Simulation summary

At the DFT (PBEsol) level, Ti4TaRu3Al2 [#99] shows a lowest q = 0 optical phonon frequency ν_opt (minus sign if imaginary) of 58.94 cm⁻¹.
At the PET-OMat-S (machine-learned potential) level, InTi2C [#160] (constrained to the MgTi2C lattice) shows a lowest q = 0 optical phonon frequency ν_opt (minus sign if imaginary) of 71.70 cm⁻¹.
At the PET-MAD-S 1.6 (machine-learned potential) level, A15 V3Ga [Pm-3n] (+3.6% shear strain between [110] and [001]) shows a lowest q = 0 optical phonon frequency ν_opt (minus sign if imaginary) of 101.8 cm⁻¹.
At the DFT (PBEsol) level, BeCd4SSe4 [#160] shows a lowest q = 0 optical phonon frequency ν_opt (minus sign if imaginary) of 25.29 cm⁻¹.
At the r2SCAN meta-GGA level, LaPdCuZn [#160] (biaxial ε∥ = -3.6%, (11-20) plane) shows a lowest q = 0 optical phonon frequency ν_opt (minus sign if imaginary) of 79.51 cm⁻¹.
At the HSE06 hybrid DFT level, TaMoRu4Pt2 [#139] shows a lowest q = 0 optical phonon frequency ν_opt (minus sign if imaginary) of -86.72 cm⁻¹.
According to r2SCAN meta-GGA, Mg2ThS4 [#65] has a lowest q = 0 optical phonon frequency ν_opt (minus sign if imaginary) of 51.62 cm⁻¹, an average ε∞ of 5.278 and a static refractive index n(0) averaged over directions of 2.297.
According to r2SCAN meta-GGA, Sn2OFBr [#67] (shear strain of +3.6% between the [010] and [001] directions) has a lowest q = 0 optical phonon frequency ν_opt (minus sign if imaginary) of 48.91 cm⁻¹, an average ε∞ of 5.502 and a static refractive index n(0) averaged over directions of 2.346.
According to DFT (PBEsol), Zn2SeTe [#122] has a lowest q = 0 optical phonon frequency ν_opt (minus sign if imaginary) of 59.36 cm⁻¹.
At the PET-MAD-S 1.6 (machine-learned potential) level, AuTe2S [#8] shows a lowest q = 0 optical phonon frequency ν_opt (minus sign if imaginary) of 43.15 cm⁻¹.
According to DFT (PBEsol), 27R-carborundum [#160] (+3% uniaxial strain parallel to [1-100]) has a lowest q = 0 optical phonon frequency ν_opt (minus sign if imaginary) of 96.79 cm⁻¹.
At the r2SCAN meta-GGA level, TiAg2Al [#225] shows a lowest q = 0 optical phonon frequency ν_opt (minus sign if imaginary) of 113.8 cm⁻¹.
According to vdW-DF3-opt1, GaB2 [P6/mmm] has a lowest q = 0 optical phonon frequency ν_opt (minus sign if imaginary) of 83.36 cm⁻¹.
At the DFT (PBEsol) level, Mg4IrAuIn2 [#187] shows a lowest q = 0 optical phonon frequency ν_opt (minus sign if imaginary) of 29.92 cm⁻¹.
At the GAM level, RbNaZn2P2 [#164] shows a lowest q = 0 optical phonon frequency ν_opt (minus sign if imaginary) of 27.84 cm⁻¹.
According to MACE-MPA-0 (machine-learned potential), SrCaCdAsSb [#36] (-2% uniaxial strain parallel to [100]) has a lowest q = 0 optical phonon frequency ν_opt (minus sign if imaginary) of 43.94 cm⁻¹.